First-principles data

HSE06 predicts that Li₂MgO₄Si (I4̄) has a cell volume V (Z = 2) of 164.5 Å³.
MACE-MPA-0 (machine-learned potential) gives Ge₃PbSi₂ (C222₁) a cell volume V (Z = 4) of 589.7 Å³ and a volume per atom of 24.57 Å³.
r2SCAN predicts that OsRu (Pmma) has a cell volume V (4 atoms) of 54.96 Å³.
PBE+D3(BJ) predicts that In2Ga6TeSe7 (P3m1) has a cell volume V of 421.0 Å³ and a number of atoms in the cell of 16.